Simulation summary

Task: estimate the PET-OMat-S (machine-learned potential) result for Sr4MnRe3Si4 (I-42m) (remark: not the ground state).
Answer: cell volume V (24 atoms) 581.9 Å³

Task: estimate the DFT-PBEsol result for NbCu2 (I4/mmm).
Answer: unit cell volume 80.61 Å³ and number of formula units Z 2

Task: estimate the DFT-HSE06 result for ordered Hf0.5Zr0.5NbV2Ge2 (I4mm).
Answer: unit-cell volume 378.6 Å³, number of atoms in the cell 24 and volume per atom 15.78 Å³

Q: What does vdW-DF2 give for Sc5Si3 (P63/mcm)?
A: The unit cell volume (16 atoms) is 326.6 Å³ and the volume per atom is 20.41 Å³.